Calculated properties

compound & symmetry & method & mass-specific isochoric heat capacity at 298 K [J g⁻¹ K⁻¹] \\
\hline
Mg6ZnCoO8 & P4/mmm & r2SCAN+U & 0.765 \\
CaGa$_4$O$_8$Sr & Imm2 & DFT-r2SCAN & 0.500 \\